According to r2SCAN+rVV10 with HSE06 band edges, V_Ba in BaS4Tb2 (space group Pnma) (Δμ at the growth limit of lowest defect ΔH_f) has a defect formation enthalpy with the Fermi energy at midgap of 1.03 eV.
At the r2SCAN with HSE06 band edges level, H_i in GaLa3O6 (space group Cmc2_1) (Δμ at the growth limit of lowest defect ΔH_f) shows a defect formation enthalpy with the Fermi energy at midgap of 0.60 eV.
At the r2SCAN with HSE06 band edges level, H_i in α-BaCu2Se2 (Δμ at the growth limit of lowest defect ΔH_f) shows a defect formation enthalpy with the Fermi energy at midgap of 1.91 eV.
At the r2SCAN with HSE06 band edges level, F_O in Cd2O17P6 (space group P2_1/c) (4e site at (0.27, 0.01, 0.34), most favorable growth conditions for the defect) (remark: By its imaginary polar vibration the perfect crystal would distort at 0 K, and these numbers are for the undistorted form) shows a defect formation enthalpy with the Fermi energy at midgap of 0.76 eV.
At the r2SCAN+rVV10 with HSE06 band edges level, Sb_Sn in orthorhombic SeSn (space group Pnma) (Δμ at the growth limit of lowest defect ΔH_f) (remark: further charges may be stable) shows a defect formation enthalpy with the Fermi energy at midgap of 0.27 eV.
According to r2SCAN with HSE06 band edges, Al on Zr's site in Hf3ZrO8 (space group P1) (in the growth that favours it most) (remark: further charges may be stable) has a defect formation enthalpy with the Fermi energy at midgap of 0.86 eV.
At the r2SCAN+rVV10 with HSE06 band edges level, N_Te in CdMgSeTe (space group R3m) (Δμ at the growth limit of lowest defect ΔH_f) shows a defect formation enthalpy with the Fermi energy at midgap of 2.06 eV.
According to r2SCAN with HSE06 band edges, H_i in monoclinic CaGe2O5 (Δμ at the growth limit of lowest defect ΔH_f) has a defect formation enthalpy with the Fermi energy at midgap of 0.30 eV.
At the r2SCAN with HSE06 band edges level, interstitial Ca in Ca3AsN (space group Pnma) (in the growth that favours it most) (remark: further charges may be stable) shows a defect formation enthalpy with the Fermi energy at midgap of 2.33 eV.
According to r2SCAN with HSE06 band edges, H_i in O7Sr2V2 (space group C2/m) (Δμ at the growth limit of lowest defect ΔH_f) has a defect formation enthalpy with the Fermi energy at midgap of 0.35 eV.
According to r2SCAN with HSE06 band edges, N_O in Ba4O8RhSb (space group Cmmm) (Wyckoff position 8o (0.25, 0, 0.26), growth conditions most favorable for the defect) has a defect formation enthalpy with the Fermi energy at midgap of 2.87 eV.
According to r2SCAN with HSE06 band edges, V_Ge in GeN6Sr7 (space group Pbcn) (chemical potential limit: equilibrium with host decomposition phases) has a defect formation enthalpy with the Fermi energy at midgap of 3.42 eV.